1. Na8SnSi6O18 in R-3m: DFT (r2SCAN) electronic contribution to the dielectric constant 2.54, lattice contribution to the static dielectric constant 6.46, RI 1.59, optical birefringence 0.003, normal-incidence reflectance below the band gap 0.052, αe 32.1 Å³ per formula unit
2. K2Al2O3F2 in C2/m: DFT (r2SCAN) electronic contribution to the dielectric constant 2.20, lattice contribution to the static dielectric constant 5.51, RI 1.48, optical birefringence 0.009, normal-incidence reflectance below the band gap 0.038, αe 9.53 Å³ per formula unit
3. Ba3TeS2 in P-3m1: r²SCAN and r²SCAN+rVV10 electronic contribution to the dielectric constant 4.84, lattice contribution to the static dielectric constant 7.65, RI 2.20, optical birefringence 0.017, normal-incidence reflectance below the band gap 0.141, αe 28.8 Å³ per formula unit
4. K2Ge(IO3)6 in R-3: hybrid DFT (HSE06) electronic contribution to the dielectric constant 3.71, RI 1.93, optical birefringence 0.010, normal-incidence reflectance below the band gap 0.100, αe 46.4 Å³ per formula unit